triclinic O40 Sb9 V11 (P-1, no. 2) | r2SCAN+U | net moment 0.00 μB/atom
rhombohedral ordered Cs0.5Na0.5VBr4 (R-3, no. 148) | r2SCAN+U+rVV10 | net moment 0.33 μB/atom
orthorhombic Co1 Pt15 Se16 (Fmmm, no. 69) | r2SCANh | net moment 0.03 μB/atom
monoclinic Co1 Pd1 Sc4 (C2/c, no. 15) | r2SCAN | net moment 0.00 μB/atom
SO (R-3) | r2SCAN+rVV10 | net moment 0.00 μB/atom
trigonal Bi1 Pd2 Te3 (P3m1, no. 156) | r2SCAN+rVV10 | net moment 0.00 μB/atom
tetragonal Mg1 Mn1 Si1 (P4/nmm, no. 129) | AM05+SOC | net moment 0.56 μB/atom
rhombohedral Co8 Mn1 Y3 (R-3m, no. 166) | r2SCAN | net moment 1.15 μB/atom